Calculated properties

formula & space group & system & method & result \\
\hline
monoclinic VLiF$_5$ & C2/c & - & r2SCAN+U & lead of the best altermagnetic order over the best other -1.5 meV per magnetic atom \\
orthorhombic anhydrous calcium tartrate (CaH$_4$C$_4$O$_6$) & C222$_1$ & - & r2SCAN shifted to the HSE06 gap & refractive index at long wavelengths 1.65; electronic permittivity 2.72; refractive index at 589 nm 1.67; birefringence at long wavelengths 0.152; birefringence at 589 nm 0.161; Abbe number 61 \\
tetragonal Ga$_5$CoY & P4/mmm & - & r2SCAN meta-GGA & resistivity rise at 300 K 0.36 % per K; resistivity at 77 K 2.4 μΩ cm; resistivity of 8nm wire along best of three axes at 300 K 25 μΩ cm; current weighted mean free path at 300 K 12 nm; Drude lifetime at 300 K 15 fs; electronic thermal conductivity by Wiedemann Franz at 300 K 50 W/(m K) \\
CuAlS$_2$(110) (I$\bar{4}$2d) on top of Cu$_2$O(110) (Pn$\bar{3}$m) & - & - & r2SCAN+rVV10 with HSE06 band edges & valence offset (film less substrate) 0.0293 eV; conduction offset (film less substrate) 1.21 eV \\
tetragonal Ta$_3$V & P4/mmm & on the lattice of VW3 & DFT (PBEsol) & resistivity times mean free path, ρλ (in the basal plane) 3.850 10⁻¹⁶ Ω m²; resistivity times mean free path, ρλ (along c) 3.673 10⁻¹⁶ Ω m² \\
hexagonal ordered Cs$_{0.5}$Rb$_2$K$_{0.5}$Sb & P$\bar{6}$m2 & - & r2SCAN+rVV10 shifted to the HSE06 gap & refractive index at long wavelengths 2.57; electronic permittivity 6.62; refractive index at 589 nm 2.53; birefringence at long wavelengths 0.159; birefringence at 589 nm 0.211; onset of direct absorption at 1 per μm 0.83 eV \\
cubic Ni$_2$TiMg$_3$ & Fd$\bar{3}$m & - & r2SCAN meta-GGA & formation energy -0.25 eV/atom \\
orthorhombic WZrNb & Imma & - & r2SCAN meta-GGA & volume 19.3 Å³/atom \\